First-principles data

Nb6RuIr (Pm-3) was studied in r2SCAN, where its Nb–Nb nearest-neighbor distance equals 2.57 Å, its shortest Nb–Ru bond length equals 2.87 Å and its shortest Nb–Ir bond length equals 2.88 Å.
Within r2SCAN, Ca3 N3 Ta1 (Cmcm, No. 63) is found to have an electron polaron coupling constant α of 1.40, a polaron binding energy for electrons of 68 meV, a hole–LO-phonon Fröhlich coupling α_h of 1.94, a binding energy E_pol of a hole polaron of 97 meV and an average LO phonon energy of 46 meV.